DFT results

intermetallic CaZnPb (No. 194) by r2SCAN meta-GGA => volume of the conventional unit cell (Z = 2) 156.9 Å³
Cd₂Ta₂O₇ (cadmium pyrotantalate) (No. 227) by SevenNet-l3i5 (machine-learned potential) => volume of the conventional unit cell (88 atoms) 1164 Å³, volume per atom 13.22 Å³
Sb₃B₅N₈ (No. 156) by PBE+D3(BJ) => volume of the conventional unit cell (Z = 1) 188.9 Å³, volume per atom 11.80 Å³
Cd₇S₅SeTe (No. 160) by DFT (PBEsol) => volume of the conventional unit cell (hexagonal axes, Z = 3) 882.6 Å³
MgTiTa₂O₈ (magnesium titanium tantalum oxide) (No. 3) by DFT (PBEsol) => volume of the conventional unit cell (Z = 1) 131.1 Å³
intermetallic Au₂CuSn (No. 123) by DFT (PBEsol) => volume of the conventional unit cell 68.15 Å³, number of atoms in the cell 4
Rb₂CuTaSe₄ (rubidium copper tantalum selenide) (No. 70) by r2SCAN meta-GGA => volume of the conventional unit cell (Z = 8) 2020 Å³
rocksalt yttrium monobismuthide (No. 225) by RPBE => volume of the conventional unit cell (8 atoms) 260.4 Å³